Calculated properties

ordered Ga0.6Al0.4As0.4Sb0.6 (I-4m2), (100) surface plane, 8.4 Å film
functional: HSE
mean distance to the nearest neighbour: 2.531 Å
shortest distance between two atoms: 2.430 Å

Ga1 Hf2 Zn2 (P4/mbm), (100) surface plane, 12.8 Å film
functional: r²SCAN
mean distance to the nearest neighbour: 2.595 Å
distance between the film's outermost nuclei: 11.98 Å
shortest distance between two atoms: 2.418 Å

PtPdTe2Se2 (P21/c), (010) surface, 9.8 Å film
functional: r²SCAN
mean distance to the nearest neighbour: 2.580 Å
distance between the film's outermost nuclei: 8.328 Å
shortest distance between two atoms: 2.501 Å

P1 Sc5 Se4 (I4/m), (100) surface plane, 8.5 Å film
functional: r²SCAN
mean distance to the nearest neighbour: 2.579 Å
distance between the film's outermost nuclei: 7.995 Å
shortest distance between two atoms: 2.511 Å

MnCo3Al2 (P4/mmm), (101) surface, 5.4 Å film
functional: GGA-PBEsol
mean distance to the nearest neighbour: 2.388 Å
distance between the film's outermost nuclei: 4.311 Å
shortest distance between two atoms: 2.379 Å

ordered Sr0.5Ca0.5N2 (C2), +2% uniaxial strain along [010], other dimensions held
functional: r²SCAN
mean distance to the nearest neighbour: 1.620 Å
shortest distance from Ca to its first shell of neighbours: 2.320 Å
longest distance from Ca to its first shell of neighbours: 2.852 Å

Gd1 Li3 Sb2 (P-3m1), on the lattice of Li3AcSb2
functional: GGA-PBEsol
mean distance to the nearest neighbour: 2.900 Å
mean distance from the Gd site to its 14 nearest neighbours: 3.554 Å

Ga2 S1 Se2 (Cm), on the lattice of Sb2Se2S
functional: rev-vdW-DF2
mean distance to the nearest neighbour: 2.486 Å
mean distance from the Ga site to its 6 nearest neighbours: 2.836 Å

CdHgS2 (R3m), (11-20) surface, 8.3 Å film
functional: r²SCAN
mean distance to the nearest neighbour: 2.487 Å
distance between the film's outermost nuclei: 6.750 Å
shortest distance between two atoms: 2.479 Å

wolframite-type NiMoO4 (P2/c), -3% biaxial strain in the (001) plane, other dimensions held
functional: HSE
mean distance to the nearest neighbour: 1.835 Å
shortest distance from Mo to its first shell of neighbours: 1.762 Å
longest distance from Mo to its first shell of neighbours: 2.102 Å

Ru3Ni2Al5 (P2/m), +1.5% biaxial strain in the (001) plane, other dimensions held
functional: r²SCAN
mean distance to the nearest neighbour: 2.527 Å
shortest distance from Ni to its first shell of neighbours: 2.527 Å
longest distance from Ni to its first shell of neighbours: 3.068 Å

In1 Pt3 (I4/mmm), +2.4% uniaxial strain along [110], other dimensions held
functional: r²SCAN
mean distance to the nearest neighbour: 2.846 Å
shortest distance from In to its first shell of neighbours: 2.846 Å
longest distance from In to its first shell of neighbours: 2.955 Å

Cl4 O1 Rb1 V1 (C2), on the lattice of RbVOBr4
functional: r²SCAN+D3(BJ)
mean distance to the nearest neighbour: 2.243 Å
mean distance from the Cl site to its first shell of neighbours: 2.279 Å

S2 Si1 (P-3m1), on the lattice of SiSe2
functional: r²SCAN+D3(BJ)
mean distance to the nearest neighbour: 2.375 Å
mean distance from the S site to its 3 nearest neighbours: 2.375 Å

Cr1 V1 (Imma), (110) surface plane, 3.5 Å film
functional: r²SCAN
remark: doubtful
mean distance to the nearest neighbour: 2.215 Å
distance between the film's outermost nuclei: 2.112 Å
shortest distance between two atoms: 2.104 Å

Ag1 Pt2 Zn1 (I-4m2), on the lattice of RhPt2Zn
functional: r²SCAN
mean distance to the nearest neighbour: 2.725 Å
mean distance from the Ag site to its 12 nearest neighbours: 2.734 Å

litharge (PbO), +2% uniaxial strain along [100], other dimensions held
functional: r²SCAN+rVV10
mean distance to the nearest neighbour: 2.319 Å
shortest distance from Pb to its first shell of neighbours: 2.319 Å
longest distance from Pb to its first shell of neighbours: 2.332 Å

Fe4Pd3Ni (C2/m), (010) surface, 4.1 Å film
functional: r²SCAN
mean distance to the nearest neighbour: 2.460 Å
distance between the film's outermost nuclei: 2.883 Å
shortest distance between two atoms: 2.369 Å

Nb2 Si6 W1 (C222), on the lattice of V2WSi6
functional: r²SCAN
mean distance to the nearest neighbour: 2.481 Å
mean distance from the Nb site to its 10 nearest neighbours: 2.591 Å

Ga1 O5 Sr1 Ta1 (C2/c), +1.5% uniaxial strain along [010], other dimensions held
functional: HSE
mean distance to the nearest neighbour: 1.961 Å
shortest distance from Ga to its first shell of neighbours: 1.849 Å
longest distance from Ga to its first shell of neighbours: 1.854 Å

alpha-CF4 (C2/c)
functional: HSE06+D3
mean distance to the nearest neighbour: 1.325 Å
β of the conventional cell: 119.5 °
shortest distance from F to its first shell of neighbours: 1.325 Å
longest distance from F to its first shell of neighbours: 1.326 Å

Ir2 Si2 Sr1, (100)-oriented film, about 8 Å thick (on the ordered crystal's own axes), with Ru for the outermost Ir
functional: GGA-PBEsol
mean distance to the nearest neighbour: 2.527 Å
height between the outermost atoms: 6.547 Å
distance from a replaced site to the nearest atom of the rest of the film: 2.372 Å

HBr phase III, +2.4% biaxial strain in the (001) plane, other dimensions held
functional: r²SCAN+D3(BJ)
mean distance to the nearest neighbour: 1.448 Å
shortest distance from Br to its first shell of neighbours: 1.448 Å
longest distance from Br to its first shell of neighbours: 1.448 Å

Al1 P3 (R-3m), (0001) surface plane, 9.1 Å film
functional: r²SCAN
mean distance to the nearest neighbour: 2.263 Å
distance between the film's outermost nuclei: 7.587 Å
shortest distance between two atoms: 2.203 Å